Compound & Space group & Theory & Result \\
\hline
rhombohedral AgIn & R-3m & r2SCAN & unit cell volume (hexagonal axes) 124.4 Å³; number of atoms in the cell 6 \\
monoclinic SnSe (tin selenide) & P2₁/m & rVV10 & unit cell volume 113.9 Å³; number of formula units Z 2 \\
monoclinic IrSbAs & P2₁/c & r2SCAN+D3(BJ)-ATM & volume of the unit cell 236.6 Å³; number of atoms in the cell 12; volume per atom 19.72 Å³ \\
In2Ga2PSb3 & Amm2 & LDA & conventional cell volume 455.3 Å³; number of formula units Z 2 \\
BaRh2Zn & R-3m & MS-PBEl & unit cell volume (hexagonal axes) 284.4 Å³; number of atoms in the cell 12 \\
Ni2SeS & P3m1 & r2SCAN & volume of the unit cell 68.88 Å³; number of atoms in the cell 4 \\
YTa2Ru3 & P4/mmm & PET-OMAD-S (machine-learned potential) & volume of the unit cell (Z = 1) 100.6 Å³ \\
orthorhombic Pd₃InSb₂ & Cmcm & r2SCAN & unit-cell volume 487.4 Å³; number of atoms in the cell 24 \\
TiO2 & Fd-3m & PBE & cell volume V (Z = 8) 591.3 Å³; volume per atom 24.64 Å³ \\
rhombohedral Cu₇In₆ & R-3m & r2SCAN+D3(BJ)-ATM & unit cell volume (hexagonal axes, Z = 3) 634.1 Å³; volume per atom 16.26 Å³ \\
reedmergnerite (NaSi₃BO₈) & - & r2SCAN+rVV10 & unit-cell volume (Z = 2) 289.6 Å³ \\
rhombohedral Mn₂SeTe & R-3m & PET-OMat-S (machine-learned potential) & cell volume (hexagonal axes) 259.5 Å³; number of atoms in the cell 12; volume per atom 21.62 Å³ \\
orthorhombic Mg₂HfAs & Cmcm & r2SCAN+rVV10 & volume of the unit cell 306.9 Å³; number of formula units Z 4; volume per atom 19.18 Å³ \\
tetragonal LaScOs & P4/nmm & r2SCAN & unit cell volume (6 atoms) 140.3 Å³; volume per atom 23.38 Å³ \\
hexagonal MnAl₂Si & P6₃/mmc & r2SCAN & unit cell volume 109.2 Å³; number of atoms in the cell 8 \\
orthorhombic NaSrAuHgAs₂ & Pmma & r2SCAN+rVV10 & unit cell volume (Z = 2) 293.6 Å³ \\
monoclinic TlCrGeS₄ & Pm & r2SCAN & cell volume 162.2 Å³; number of formula units Z 1; volume per atom 23.17 Å³ \\
monoclinic Ga₂SeS & P2/m & r2SCAN & cell volume V 197.4 Å³; number of formula units Z 2; volume per atom 24.67 Å³ \\
cubic Cs₂SiF₆ (cesium hexafluorosilicate) & Fm-3m & PBE+D3(BJ) & unit-cell volume (Z = 4) 721.5 Å³ \\
monoclinic Pd₂TeSeO₆ & Cm & rVV10 & volume of the unit cell 301.8 Å³; number of atoms in the cell 20; volume per atom 15.09 Å³ \\
TiVC2 & P4/mmm & r2SCAN & volume of the unit cell (4 atoms) 38.14 Å³; volume per atom 9.536 Å³ \\
Ga3AlAs4 & I-42m & r2SCAN & conventional cell volume 364.8 Å³; number of formula units Z 2; volume per atom 22.80 Å³ \\
trigonal HfSi₂CGe₂ & P3m1 & PET-MAD-S 1.6 (machine-learned potential) & volume of the unit cell (6 atoms) 98.33 Å³; volume per atom 16.39 Å³ \\
monoclinic Ga₂SSe₂ & Cm & r2SCAN & unit cell volume 240.5 Å³; number of formula units Z 2 \\